Simulation summary

compound  method  remark  energy of formation [eV atom⁻¹]
amorphous Sb16Si8Te54.7S21.3  r2SCAN+D3  a learned potential made the glass  -0.114
amorphous 27.4Y2O3–47.1SiO2–25.5MgO (mol%)  DFT-r2SCAN  a learned potential made the glass  -3.324